Simulation summary

According to HSE06+D3, cubic Rh3Th (Pm-3m) has a unit cell volume (4 atoms) of 65.24 Å³.
At the GGA-PBEsol level, monoclinic Ge8Mo3Ti (Pm) shows a unit cell volume (12 atoms) of 188.1 Å³.
According to WC, MgHg3S4 (I-42m) has a unit cell volume of 396.2 Å³, a number of formula units Z of 2 and a volume per atom of 24.76 Å³.
According to r2SCAN+D4, rhombohedral AlGaO3 (R32) has a unit cell volume (hexagonal axes, Z = 6) of 269.9 Å³.
According to r2SCAN+rVV10, Fr3InSb2 (Ibam) has a unit cell volume of 1155 Å³, a number of formula units Z of 4 and a volume per atom of 48.13 Å³.
At the r2SCAN+U+rVV10 level, triclinic AuCoF6 (P-1) shows a unit cell volume (Z = 1) of 104.2 Å³.
At the r²SCAN level, monoclinic AlGa2PTe3 (Cm) shows a unit cell volume of 391.1 Å³ and a number of formula units Z of 2.
At the r²SCAN level, NaTc2As2 (I4/mmm) shows a unit cell volume (10 atoms) of 200.7 Å³.
According to r2SCAN+U+rVV10, SrMnCl4 (I41/a) has a unit cell volume (24 atoms) of 621.4 Å³ and a volume per atom of 25.89 Å³.
At the PBE+U level, monoclinic FeO8Pb2V2 (P21/m) shows a unit cell volume (26 atoms) of 411.1 Å³.
According to LAK, orthorhombic Mo6W (Fmmm) has a unit cell volume (Z = 4) of 458.5 Å³ and a volume per atom of 16.38 Å³.
At the MACE-MPA-0 (machine-learned potential) level, monoclinic Ca2O8SnTi2 (C2/m) shows a unit cell volume (26 atoms) of 346.2 Å³.